DFT results

Compound  Space group  Case  Theory  Electronic heat capacity coefficient γ [mJ/(mol K²)]
(0001)-oriented Co surface  No. 166  film 6.7 angstroms in thickness  PBEsol+DMFT  35.99
NbRhCo4  No. 216  -  PBEsol+DMFT  75.54
TaRhAl2  P4/mmm  -  PBEsol+DMFT  3.212
Ti2MnFePd2Al2  No. 115  -  PBEsol+DMFT  22.448